DFT results

r²SCAN gives CsNb(PO4)2 [C2/m] a highest polar LO phonon frequency of 1282 cm⁻¹. r2SCAN shifted to the HSE06 gap gives strontium bismuth fluoride (SrBiF$_{5}$) [Pbcm, No. 57] a direct absorption onset at α = 1 μm⁻¹ of 7.02 eV, a calculated blueshift of the absorption onset from the bandgap of 0.14 eV, a direct absorption onset at α = 10 μm⁻¹ of 7.22 eV, a coefficient of direct absorption for 589 nm light of 0.00 per μm and a maximum theoretical PV efficiency for a 0.5-micrometer-thick absorber (direct absorption only) of 0.0 %. r2SCAN+rVV10 shifted to the HSE06 gap gives potassium yttrium copper bromide (KYCuBr$_{5}$) [C2/c, No. 15] a static index of refraction (electronic only) of 1.84, an electronic part of the relative permittivity (ε$_{el}$) of 3.37, an index of refraction at 589 nm of 1.89, a Δn (long-wavelength limit) of 0.040, a 589 nm birefringence of 0.053 and a ν$_{d}$ of 22. r²SCAN predicts that magnesium gold antimonide (Mg$_{2}$Au$_{8}$Sb) [C2/m, No. 12] has an average interband contribution to Im(ε) in the 800–2500 nm range of 61. r²SCAN gives Th4Cm3O14 [C2/m] a conduction-band density-of-states effective mass of 8.3 m_0, a conduction band effective density of states N$_{c}$ at 300 K of 6e+20 cm^-3, a splitting between the lowest CB and the next like-spin CB of 0.01 eV, a m$_{h}$* of 2.3 m_0, a hole density-of-states effective mass of 4.8 m_0 and a N$_{v}$ at 300 K of 2.6e+20 cm^-3. LDA predicts that a neutral Al$_{\mathrm{Ga}}$ center (site 1 of 4) in gallium aluminum arsenide (Ga$_{4}$Al$_{3}$As$_{7}$) [Imm2, No. 44] (pure-element reservoirs, 28-atom supercell) (remark: doubtful: it includes the strain energy of another functional's geometry) has a formation energy E$_{f}$ of -0.35 eV. r2SCAN+U+rVV10 predicts that lithium cobalt chloride (LiCo$_{2}$Cl$_{6}$) [C2/c, No. 15] has a formation enthalpy of -1.04 eV per atom. r2SCAN+rVV10 predicts that C$_{8}$H$_{8}$Br$_{2}$CdN$_{2}$S$_{2}$ [P$\bar{1}$, No. 2] has a distance to the convex hull of 222 meV per atom, an energy of cohesion of 4.52 eV per atom and a density ρ of 2.56 g/cc.